DFT results

Crystal & Space group & Functional & Remark & Result \\
\hline
Rb$_{2}$Zn$_{5}$As$_{4}$ & Cmcm, orthorhombic & r2SCAN & - & unit-cell volume 972.0 Å³; number of atoms in the cell 44 \\
Hf$_{8}$Ru$_{3}$Ni & P4/mmm, tetragonal & PBEsol & - & cell volume 214.0 Å³; number of formula units Z 1; volume per atom 17.84 Å³ \\
Nb$_{3}$MoSe$_{8}$ & Pm, monoclinic & rev-vdW-DF2 & - & volume of the conventional unit cell (12 atoms) 256.1 Å³ \\
Y$_{4}$Al$_{5}$Zn & Amm2, orthorhombic & r2SCAN & - & unit cell volume 446.3 Å³; number of formula units Z 2; volume per atom 22.31 Å³ \\
ScNiZnAl & Imm2, orthorhombic & PET-OMat-S (machine-learned potential) & - & cell volume V (Z = 2) 119.4 Å³ \\
Cd$_{3}$Zn$_{4}$O$_{7}$ & Imm2, orthorhombic & r2SCAN & - & unit-cell volume 382.1 Å³; number of formula units Z 2; volume per atom 13.65 Å³ \\
TlCrICl$_{2}$ & I4/m, tetragonal & PBE & - & cell volume (Z = 8) 1300 Å³ \\
SrRu2O6 & P-31m & HISS & - & unit cell volume 119.8 Å³; number of formula units Z 1 \\
Ca$_{2}$AgGa$_{7}$ & P$\bar{4}$m2, tetragonal & r2SCAN & - & conventional cell volume 198.0 Å³; number of atoms in the cell 10 \\
Zr$_{2}$Ta$_{4}$InC$_{4}$Sb & P3m1, trigonal & r2SCAN & - & unit cell volume 181.7 Å³; number of formula units Z 1 \\
CuAu$_{7}$Ga$_{2}$Sb$_{2}$ & I4/mmm, tetragonal & r2SCAN & - & unit cell volume 495.8 Å³; number of formula units Z 2 \\
In$_{2}$RuO$_{5}$ & C2/c, monoclinic & r2SCAN & - & cell volume V (32 atoms) 393.3 Å³ \\
NbZn$_{2}$ & P6/mmm, hexagonal & AM05+SOC & - & volume of the conventional unit cell 44.87 Å³; number of atoms in the cell 3 \\
Ir$_{4}$CuAlGa$_{2}$ & Amm2, orthorhombic & HSE06 & - & conventional cell volume (32 atoms) 428.9 Å³; volume per atom 13.40 Å³ \\
Th$_{3}$Ge$_{2}$Se$_{2}$ & Fdd2, orthorhombic & r2SCAN+rVV10 & - & cell volume V 1416 Å³; number of formula units Z 8; volume per atom 25.28 Å³ \\
Cs$_{3}$LiCe$_{2}$Te$_{6}$ & C2/m, monoclinic & r2SCAN+rVV10 & - & volume of the conventional unit cell 952.1 Å³; number of formula units Z 2; volume per atom 39.67 Å³ \\
Mg$_{2}$ZnAl$_{2}$ & P2/m, monoclinic & PET-MAD-S 1.6 (machine-learned potential) & doubtful & unit-cell volume 89.49 Å³; number of atoms in the cell 5; volume per atom 17.90 Å³ \\
NaCeNiF$_{6}$ & P$\bar{3}$1c, trigonal & r2SCAN+U & - & volume of the conventional unit cell (18 atoms) 256.0 Å³; volume per atom 14.22 Å³ \\
Nb4C3 & Fmmm & PET-OMAD-S (machine-learned potential) & - & unit cell volume 345.7 Å³; number of formula units Z 4 \\
CaNi$_{3}$Se$_{4}$ & Imm2, orthorhombic & r2SCAN & - & unit cell volume 2990 Å³; number of atoms in the cell 160; volume per atom 18.69 Å³ \\
LiHfRhPb & F$\bar{4}$3m, cubic & revTPSS & - & unit-cell volume (Z = 4) 269.0 Å³ \\
In$_{2}$CrF$_{5}$ & Cmcm, orthorhombic & PBE+U & - & cell volume (Z = 4) 659.5 Å³ \\
MoCoSi & F$\bar{4}$3m, cubic & HSE06 & - & unit cell volume 165.5 Å³; number of atoms in the cell 12 \\
TbTa$_{4}$Fe$_{10}$Al$_{5}$ & I4/mmm, tetragonal & r2SCAN & - & cell volume V (Z = 2) 555.6 Å³ \\